[HSE06] KBC5 (space group Pmm2): cell volume V = 178.2 Å³, number of atoms in the cell = 14, volume per atom = 12.73 Å³